Simulation summary

compound & symmetry & functional & result \\
\hline
ScTi$_{3}$Sn$_{7}$SbO$_{16}$ & C2/m & r2SCAN meta-GGA & unit cell volume 1746 Å³; number of formula units Z 4; volume per atom 15.59 Å³ \\
Na$_{3}$ScCl$_{6}$ & R$\bar{3}$ & r2SCAN meta-GGA & unit cell volume (hexagonal axes) 745.3 Å³; number of formula units Z 3 \\
ZrRuIrAl & F$\bar{4}$3m & SG4 & volume of the conventional unit cell (Z = 4) 244.2 Å³ \\
Sm$_{2}$MnCo$_{3}$Si$_{4}$ & P$\bar{4}$m2 & r2SCAN meta-GGA & cell volume V 154.2 Å³; number of formula units Z 1 \\
RbLiTeCl$_{6}$ & P312 & PET-MAD-S 1.6 (machine-learned potential) & cell volume V (9 atoms) 281.6 Å³ \\
AuGaSTe & R3m & PBE+D3(BJ) & unit cell volume (hexagonal axes) 308.0 Å³; number of atoms in the cell 12 \\
Al$_{2}$InGa$_{3}$Sb$_{6}$ & P31m & MACE-MPA-0 (machine-learned potential) & volume of the conventional unit cell (Z = 1) 369.2 Å³; volume per atom 30.76 Å³ \\
Li$_{2}$MgPt & Fm$\bar{3}$m & DFT (PBE) & unit-cell volume (Z = 4) 236.2 Å³ \\
L11 CoPt & - & DFT (PBE) & cell volume (hexagonal axes) 81.69 Å³; number of atoms in the cell 6 \\
wurtzite ZnO & - & PW91 & unit cell volume (Z = 2) 49.39 Å³ \\
NiInSn & Ima2 & r2SCAN meta-GGA & cell volume 220.9 Å³; number of atoms in the cell 12 \\
PbF$_{4}$ & I4/mmm & r2SCAN+rVV10 & unit cell volume (Z = 2) 141.2 Å³ \\
Ba$_{7}$Ca$_{8}$CdO$_{16}$ & Pmn2$_{1}$ & r2SCAN0 & volume of the unit cell 1100 Å³; number of atoms in the cell 64 \\
LiAuS$_{2}$ & C2/m & r2SCAN meta-GGA & unit-cell volume (Z = 2) 155.1 Å³ \\
La$_{2}$TiBiO$_{6}$ & R3 & MACE-MPA-0+D3(BJ) (machine-learned potential) & cell volume (hexagonal axes) 480.4 Å³; number of atoms in the cell 30 \\
In2Se & P-3m1 & BEEF-vdW & unit cell volume (Z = 1) 95.46 Å³; volume per atom 31.82 Å³ \\
Sc$_{3}$BiN & Pm$\bar{3}$m & rev-vdW-DF2 & cell volume 90.78 Å³; number of atoms in the cell 5; volume per atom 18.16 Å³ \\
CoSbF$_{6}$ & P$\bar{1}$ & r2SCAN+U+rVV10 & unit cell volume 417.3 Å³; number of formula units Z 4; volume per atom 13.04 Å³ \\
Cd6SeSTe4 & C222 & PBE+D3(BJ) & conventional cell volume 768.7 Å³; number of formula units Z 2 \\
Na$_{3}$HgBiO & Cmcm & r2SCAN meta-GGA & cell volume V (Z = 4) 529.7 Å³; volume per atom 22.07 Å³ \\
Li$_{3}$MnFe$_{2}$F$_{12}$ & I4$_{1}$md & HSE06 hybrid DFT & cell volume V (72 atoms) 792.0 Å³ \\
Ta$_{2}$FeSi$_{2}$ & P4/mbm & r2SCAN meta-GGA & conventional cell volume (10 atoms) 140.9 Å³ \\
AgInTe2 & I-42d & DFT (PBE) & unit cell volume (Z = 4) 560.6 Å³ \\
LiCo$_{3}$Ga$_{4}$ & Pmmm & r2SCAN meta-GGA & conventional cell volume 96.96 Å³; number of formula units Z 1; volume per atom 12.12 Å³ \\